r2SCAN+rVV10 predicts that TlYSiS4 [P21/m] has a unit cell volume of 336.3 Å³ and a number of formula units Z of 2.

BEEF-vdW gives rock-salt barium selenide a unit cell volume (Z = 4) of 301.0 Å³ and a volume per atom of 37.63 Å³.

DFT (r2SCAN) predicts that NaSrPO4 [#156] has a unit cell volume (14 atoms) of 179.5 Å³.

DFT (r2SCAN) gives KMgNiO6I [#149] a unit cell volume of 150.3 Å³ and a number of formula units Z of 1.

DFT (LDA) gives CsSeS [#2] a unit cell volume of 192.8 Å³, a number of atoms in the cell of 6 and a volume per atom of 32.14 Å³.

DFT (r2SCAN) predicts that CaW2B6 [Immm] has a unit cell volume (18 atoms) of 187.0 Å³.

DFT (PBEsol) predicts that RhCo2CuAl2 [P-4m2] has a unit cell volume (12 atoms) of 178.3 Å³ and a volume per atom of 14.85 Å³.

rev-vdW-DF2 gives AlBP2 [#187] a unit cell volume of 84.16 Å³ and a number of formula units Z of 1.

DFT (r2SCAN) gives Ir3Ru [Fmmm] a unit cell volume of 225.5 Å³ and a number of formula units Z of 4.

DFT (PBE) gives SiGe [#194] a unit cell volume of 73.42 Å³ and a number of formula units Z of 2.

r2SCAN+U predicts that Ba2CrTcO6 [#166] has a unit cell volume (hexagonal axes, 60 atoms) of 801.0 Å³ and a volume per atom of 13.35 Å³.

r2SCAN+rVV10 gives MgZnTe2 [R3m] a unit cell volume (hexagonal axes) of 368.4 Å³, a number of formula units Z of 3 and a volume per atom of 30.70 Å³.

DFT (r2SCAN) predicts that U9N8 [#12] has a unit cell volume (34 atoms) of 521.6 Å³ and a volume per atom of 15.34 Å³.

PET-OMat-S (machine-learned potential) gives BaNb2O6 (barium metaniobate) [#51] a unit cell volume (Z = 2) of 265.3 Å³ and a volume per atom of 14.74 Å³.

DFT (r2SCAN) predicts that W2NiAl3 [#166] has a unit cell volume (hexagonal axes) of 245.0 Å³, a number of formula units Z of 3 and a volume per atom of 13.61 Å³.

DFT (r2SCAN) gives YbNi2Ge2 [#139] a unit cell volume (10 atoms) of 159.1 Å³.